Q: What does DFT-r2SCAN give for Ti4HfCN4 (space group R3m)?
A: The unit cell volume (hexagonal axes, Z = 3) is 302.8 Å³.

Q: What does r2SCAN+SOC give for Ti6C (space group P-31m)?
A: The unit cell volume (Z = 1) is 110.7 Å³.

Task: estimate the vdW-DF-cx result for AlIn2N5Sc2 (space group #160).
Answer: unit cell volume (hexagonal axes) 341.7 Å³, number of formula units Z 3 and volume per atom 11.39 Å³

Task: estimate the DFT-r2SCAN result for Ba5Zn5In (space group P-6m2).
Answer: unit cell volume (11 atoms) 352.1 Å³

Task: estimate the DFT-PBEsol result for rock-salt CHf (space group #225).
Answer: unit cell volume (Z = 4) 97.65 Å³

Q: What does SOGGA11 give for Co2Fe7 (space group #164)?
A: The unit cell volume is 109.9 Å³ and the number of formula units Z is 1.

Q: What does DFT-r2SCAN give for AcF6Y (space group #174)?
A: The unit cell volume is 127.2 Å³ and the number of atoms in the cell is 8.

Task: estimate the DFT-r2SCAN result for C2SiTi (space group #156).
Answer: unit cell volume 46.67 Å³, number of atoms in the cell 4 and volume per atom 11.67 Å³